First-principles data

PbCaH4 in Pmn2_1, No. 31 / PET-OMAD-S (machine-learned potential) / unit cell volume: 149.1 Å³ / number of atoms in the cell: 12
Ba2In2O5 in Ima2 / PET-MAD-S 1.6 (machine-learned potential) / unit cell volume (36 atoms): 613.5 Å³
Mg2SnTiO6 in Pmm2, No. 25 / LAK / unit cell volume (Z = 1): 134.3 Å³
MgPd14Sb in P4/mmm, No. 123 / r²SCAN / unit cell volume: 244.0 Å³ / number of formula units Z: 1 / volume per atom: 15.25 Å³
Pb3SSe2 in P-3m1, No. 164 / r²SCAN / unit cell volume (Z = 1): 171.1 Å³
yttrium oxyiodide in P4/nmm, No. 129 / r2SCAN+D4 / unit cell volume (Z = 2): 143.7 Å³
Rh6Al6SiGe2 in R-3 / HSE06 / unit cell volume (hexagonal axes, 45 atoms): 675.7 Å³ / volume per atom: 15.02 Å³
rock-salt potassium chloride / GGA-PBEsol / unit cell volume (Z = 4): 243.8 Å³